DFT results

Calculations on SbSrTi (I4/mmm) (constrained to the SrScSb lattice) with MACE-MPA-0 (machine-learned potential) yield a lowest optical phonon at the zone centre (negative if imaginary) of 65.01 cm⁻¹. Calculations on S2SnY3 (P-3m1) with r²SCAN yield a colour CIELAB (L*) of 70, a colour CIELAB (a*) of 3, a colour CIELAB (b*) of 9 and a colour CIELAB (C*) of 9. With r²SCAN, we obtain for Cs3F9LaNa2 (P-3m1) a mean Bader basin volume (Cs) of 34.1 Å³, a mean Bader basin volume (Na) of 7.9 Å³, a mean Bader basin volume (La) of 18.2 Å³ and a mean Bader basin volume (F) of 17.1 Å³. Calculations on CrNbO6Ra2 (Fm-3m) with r2SCAN+U yield an electron density of states mass of 2.0 m_e, an effective density of conduction states at 300 K of 6.9e+19 per cm³, a distance to the next conduction band of its spin of 0.03 eV, a hole mass of 3.7 m_e, a hole density of states mass of 4.5 m_e and an effective density of valence states at 300 K of 2.4e+20 per cm³. With r²SCAN, we obtain for B5GaNi12 (Immm) a states at the Fermi level of 0.44 per eV per atom. Calculations on Cr2Ni5Rh2 (C2/m) with r²SCAN yield a nearest neighbours (Cr–Ni) of 2.50 Å, a nearest neighbours (Ni–Ni) of 2.51 Å and a nearest neighbours (Ni–Rh) of 2.51 Å. Calculations on Ca2RhIr4B4 (Fmmm) with r²SCAN yield an elastic constant (C44) of 87.1 GPa, an elastic constant (C55) of 102 GPa and an elastic constant (C66) of 83.7 GPa. With r²SCAN, we obtain for Co6NiPt (Fm-3m) a computed band gap of 0.00 eV. Calculations on Sr3Ir4Sn4 (I-43m) with PBEsol + spin-orbit coupling yield a phonon-limited resistivity at 300 K of 140.0 μΩ cm. Calculations on F2Mn2OSe2Sr2 (I4/mmm) with r2SCAN shifted to the HSE06 gap yield an onset of direct absorption at 1 per μm of 3.26 eV, a computed onset above band gap of 0.51 eV, an onset of direct absorption at 10 per μm of 3.56 eV, a direct absorption at 589 nm of 0.00 per μm and an efficiency of an ideal solar cell 0.5 μm thick by direct absorption of 2.1 %. Calculations on Al2TiV (I4/mmm) with r²SCAN (remark: metallic, and in good metals electrons carry most of the heat) yield an electronic thermal conductivity by Wiedemann Franz at 300 K of 38 W/(m K), a bulk over shear modulus of 1.75, a longitudinal sound speed of 6.99 km/s, a transverse sound speed of 3.99 km/s, a mean sound speed of 4.43 km/s, a Debye temperature of 531 K and a minimum lattice thermal conductivity of 1.4 W/(m K). With r2SCAN+rVV10, we obtain for CdHfBr6 (P-31c) an energy above hull of 0.0 meV/atom, a cohesive energy of 3.49 eV/atom, a density of 5.20 g/cm³ and a formation energy with spin-orbit coupling of -1.371 eV/atom. Calculations on InGa2As2Sb (Imm2) with GGA-PBEsol yield a volume of 26.3 Å³ per atom. Calculations on Ba2Se3Zn (Pnma) with HSE yield a computed band gap of 2.61 eV. With r²SCAN, we obtain for Ti6NbIr5 (Cmmm) a field gradient Vzz (Nb) of 4.02 ×10²¹ V/m², a field gradient's asymmetry (Nb) of 0.27, a quadrupole coupling size (Nb) of 31.1 MHz and a highest NQR line (Nb) of 5.15 MHz. With DD-RSH-CAM, we obtain for a neutral gallium-on-indium antisite defect (Ga_In) (site 2 of 2) in Al2Ga3In3P8 (P-4) (periodic cell with 32 atoms) a computed widest gap near the Fermi level of 2.378 eV and a computed gap between filled and empty levels of 2.378 eV. With r²SCAN, we obtain for CInNiRh2 (P4/mmm) a states at the Fermi level of 0.65 per eV per atom. Calculations on Heusler GeMnPd2 (Fm-3m) with r²SCAN yield a bulk modulus of 148 GPa. With rVV10, we obtain for VMoSe2Te2 (P-6m2) a lowest optical phonon at the zone centre (negative if imaginary) of 21.80 cm⁻¹. In experiments on undoped As2Te3 (C2/m), the band gap is 1.0 eV (298 K). Calculations on Cu substituting for As in β-As2Te3 (R-3m) (1 in 14) with HSE yield a computed widest gap near the Fermi level of 0.646 eV and a computed gap between filled and empty levels of 0.000 eV. Calculations on As4MoTa4 (I4/m) with r²SCAN yield an electrons per atom (filled shells, Ta 5d) of 4.1, a band centre from the Fermi level (filled shells, Ta 5d) of -2.87 eV, an electrons per atom (filled shells, Mo 4d) of 5.3, a band centre from the Fermi level (filled shells, Mo 4d) of -2.84 eV, an electrons per atom (filled shells, As 4s) of 1.6 and a band centre from the Fermi level (filled shells, As 4s) of -11.66 eV. With r²SCAN, we obtain for AlGa2Ir3 (P4/mmm) a states at Fermi level with spin-orbit coupling of 0.23 per eV per atom. Calculations on CsNa3P4O12·4H2O (Imm2) with r²SCAN yield a mean Bader basin volume (Cs) of 37.4 Å³, a mean Bader basin volume (Na) of 8.4 Å³, a mean Bader basin volume (H) of 2.1 Å³, a mean Bader basin volume (P) of 3.0 Å³ and a mean Bader basin volume (O) of 18.1 Å³. With r²SCAN, we obtain for RhRuSc4 (P4/mmm) a rms Fermi velocity of 2.91 ×10⁵ m/s and a highest plasma frequency of 3.19 eV. Calculations on CdI2-type O2Pt with HSE yield an electronic permittivity of 6.97, a refractive index of 2.64, a birefringence of 1.121, a reflectance below the gap of 0.203 and an electronic polarisability of 5.40 Å³ per formula unit. Calculations on CuSbSe (Pnma) with HSE yield a computed band gap of 0.49 eV. With r2SCAN+rVV10, we obtain for C19H14N4OS (P-1) an electron density of states mass of 7.4 m_e, an effective density of conduction states at 300 K of 5.1e+20 per cm³, a distance to the next conduction band of 0.07 eV, a hole mass of 12 m_e, a hole density of states mass of 8.1 m_e and an effective density of valence states at 300 K of 5.8e+20 per cm³. With r²SCAN, we obtain for Ni3Pd2 (R-3m) an elastic constant (C11) of 315 GPa, an elastic constant (C12) of 139 GPa, an elastic constant (C13) of 112 GPa, an elastic constant (C33) of 325 GPa, an elastic constant (C44) of 69.5 GPa and an elastic constant (C14) of -29.2 GPa. Calculations on B6VY2 (P6/mmm) with r²SCAN yield a states at the Fermi level of 0.19 per eV per atom. With r2SCAN+rVV10, we obtain for SbTaTe6V (P3) (remark: the magnetic order is undecided) a largest atomic moment of 2.06 μB, a magnetisation of 0.03 T, a size of the spin polarisation at Fermi level of 29 % and a lead of parallel spins over the best other order of -2 meV per magnetic atom. Calculations on BaDyFe4O7 (P1) with r2SCAN+U yield a mean phonon frequency (Ba) of 88 cm-1, a mean phonon frequency (Dy) of 131 cm-1, a mean phonon frequency (Fe) of 206 cm-1 and a mean phonon frequency (O) of 387 cm-1. Calculations on Co3NiTa2 (R-3m) with EAM (force field) yield a bulk modulus of 187 GPa.